With HSEsol, we obtain for LaSeI in P63/mmc a unit cell volume of 171.0 Å³ and a number of atoms in the cell of 6.
With PET-OMat-S (machine-learned potential), we obtain for GaAlSe3 in Cc a unit cell volume of 524.4 Å³, a number of formula units Z of 4 and a volume per atom of 26.22 Å³.
With HSE, we obtain for Fe4PdCr in F-43m a unit cell volume of 336.7 Å³ and a number of formula units Z of 4.
With r²SCAN, we obtain for GaHg2CuSe4 in Fmm2 a unit cell volume (Z = 4) of 817.2 Å³.
Calculations on Zr2HfN2H in P-3m1 with r²SCAN+rVV10 yield a unit cell volume of 70.92 Å³ and a number of formula units Z of 1.
Calculations on indium gallium zinc oxide in R3m with DFT-LDA yield a unit cell volume (hexagonal axes, 21 atoms) of 240.7 Å³.
With r²SCAN, we obtain for NaYF4 in I41/amd a unit cell volume (24 atoms) of 312.5 Å³.
Calculations on TiAsCl in P3m1 with PET-OMAD-S+D3(BJ) (machine-learned potential) yield a unit cell volume of 55.35 Å³ and a number of formula units Z of 1.
Calculations on potassium tetrasilicate in P-1 with r²SCAN yield a unit cell volume of 473.4 Å³, a number of formula units Z of 2 and a volume per atom of 15.78 Å³.
With PBE+D3(BJ), we obtain for copper monochloride in Pm-3m a unit cell volume of 31.15 Å³ and a number of formula units Z of 1.
Calculations on Au4BaSb in F-43m with optB88-vdW yield a unit cell volume (Z = 4) of 564.9 Å³.
Calculations on Zn2Pb4Se3Te3 in Cm with GGA-PBEsol yield a unit cell volume of 709.4 Å³ and a number of atoms in the cell of 24.
Calculations on ZnMg3Cd2S6 in Cm with r²SCAN+D4 yield a unit cell volume (Z = 2) of 546.6 Å³.
With r²SCAN, we obtain for Fe4Ni in R-3m a unit cell volume (hexagonal axes, Z = 3) of 174.8 Å³.
With GGA-PBE, we obtain for Pb2Co2RuMn in P-3m1 a unit cell volume of 95.62 Å³ and a number of atoms in the cell of 6.
With r²SCAN+SOC, we obtain for ZrHf3CN3 in Immm a unit cell volume (16 atoms) of 190.9 Å³.
With r²SCAN, we obtain for ZrSc2CsTe2 in P4/mmm a unit cell volume (Z = 1) of 176.3 Å³ and a volume per atom of 29.39 Å³.
Calculations on SnV in I4/mmm with PET-MAD-S 1.6 (machine-learned potential) yield a unit cell volume of 152.9 Å³ and a number of atoms in the cell of 8.
With r²SCAN, we obtain for CdNaKTe2 in I-4m2 a unit cell volume (Z = 2) of 339.6 Å³.
With GGA-PBEsol, we obtain for Al3BN2P2 in P3m1 a unit cell volume of 104.5 Å³ and a number of atoms in the cell of 8.
With GGA-PBEsol, we obtain for Li3Cl2Br in I4/mmm a unit cell volume of 211.3 Å³, a number of atoms in the cell of 12 and a volume per atom of 17.61 Å³.
Calculations on Ru2LaSi2 in I4/mmm with DFT-LDA yield a unit cell volume (Z = 2) of 170.5 Å³ and a volume per atom of 17.05 Å³.
Calculations on InY5N6 in P2/m with PET-MAD-S 1.6 (machine-learned potential) yield a unit cell volume of 172.6 Å³ and a number of formula units Z of 1.
Calculations on nickel(III) fluoride in Pm-3m with SevenNet-l3i5 (machine-learned potential) yield a unit cell volume of 56.01 Å³ and a number of formula units Z of 1.